DFT results

Calculations on MnP-type SnPd with DFT-PBEsol yield a conventional cell volume of 151.8 Å³, a number of formula units Z of 4 and a volume per atom of 18.98 Å³.
Calculations on Hg4PbMg2Te7 (R3m) with PET-MAD-S 1.6 (machine-learned potential) yield a volume of the unit cell (hexagonal axes) of 1535 Å³ and a number of atoms in the cell of 42.
Calculations on Sr2CuVO3S (P4/nmm) with DFT (r2SCAN) yield a volume of the unit cell (Z = 2) of 235.7 Å³ and a volume per atom of 14.73 Å³.
Calculations on CSe2 (C2/c) with rVV10 yield a unit cell volume of 340.3 Å³ and a number of atoms in the cell of 12.
Calculations on Al2SbAs (P-4m2) with DFT (r2SCAN) yield a volume of the unit cell of 104.2 Å³ and a number of atoms in the cell of 4.
With DFT (LDA), we obtain for Ag2InAlSeS3 (P1) a unit cell volume of 178.0 Å³ and a number of formula units Z of 1.
Calculations on Sn2LiAs2 (R-3m) with SCAN yield a volume of the conventional unit cell (hexagonal axes, 15 atoms) of 354.6 Å³.
Calculations on defect chalcopyrite In2ZnSe4 with r²SCANh yield a unit cell volume (Z = 2) of 383.0 Å³.
With r²SCAN+rVV10, we obtain for pyrite-type FeTe2 a unit-cell volume of 243.7 Å³ and a number of formula units Z of 4.
Calculations on α-quartz GeO2 (P3121) with r²SCAN+rVV10 yield a unit cell volume of 118.6 Å³, a number of formula units Z of 3 and a volume per atom of 13.18 Å³.
With DFT (r2SCAN), we obtain for Al8Ni4Mg (I4/mmm) a conventional cell volume of 359.3 Å³, a number of atoms in the cell of 26 and a volume per atom of 13.82 Å³.
Calculations on Pt3Co2 (Fmmm) with DFT (r2SCAN) yield a unit-cell volume of 275.0 Å³ and a number of formula units Z of 4.